Calculated properties

Formula  Symmetry  Method  Result
PbSb2O6-type calcium metaantimonate  P-31m, No. 162  DFT-r2SCAN  unit cell volume 120.4 Å³; number of formula units Z 1
LiGaGe2Se6  Cc, No. 9  DFT-r2SCAN  conventional cell volume 1087 Å³; number of atoms in the cell 40
La5YF18  C2, No. 5  DFT-r2SCAN  volume of the conventional unit cell 639.8 Å³; number of atoms in the cell 48
MgZn2S3  Pmm2, No. 25  DFT-PBE  unit cell volume (12 atoms) 253.5 Å³
MoNi20Zn2B6  Imm2  DFT-r2SCAN  unit cell volume (58 atoms) 569.6 Å³
HfZr4Au  P4/mmm, No. 123  PET-OMAD-S (machine-learned potential)  unit-cell volume 127.0 Å³; number of atoms in the cell 6
Ca8CuGa2  C2/m, No. 12  DFT-r2SCAN  cell volume 672.5 Å³; number of atoms in the cell 22; volume per atom 30.57 Å³
NbWV2S5Te3  Pm  rev-vdW-DF2  cell volume 252.2 Å³; number of formula units Z 1
Mn4FeIr3  I4/mmm, No. 139  MACE-MPA-0 (machine-learned potential)  cell volume V 217.0 Å³; number of atoms in the cell 16
LiSr2AsO  P4/mmm, No. 123  HSE12s  unit cell volume 104.8 Å³; number of formula units Z 1; volume per atom 20.96 Å³
Mn9Pd10Pb  P4/m, No. 83  DFT-r2SCAN  volume of the unit cell 305.4 Å³; number of formula units Z 1
CaAlSiN3 (calcium aluminum silicon nitride)  Pc, No. 7  DFT-r2SCAN  volume of the unit cell 140.6 Å³; number of atoms in the cell 12